r²SCAN gives the Ir4Y5Ge10(101) surface (P4/mbm, tetragonal) a surface energy γ of 1.44 J m⁻².
r2SCAN+rVV10 predicts that C13H13CuN3O3 (P21, monoclinic) has a net magnetization of 0.03 μB/atom.
the study of a defect (r2SCAN+rVV10, against HSE06's band edges) predicts that a Tl-on-Mg substitution in zinc-blende MgTe has a defect formation energy at mid-gap under the most favorable growth conditions of 0.88 eV.
GGA-PBEsol predicts that Ba3Sb2P (P-62m) has an elastic stiffness constant C13 of 23.26 GPa, an elastic stiffness constant C33 of 54.79 GPa, an elastic stiffness constant C44 of 20.99 GPa and a Poisson's ratio νH in the Hill approximation of 0.298.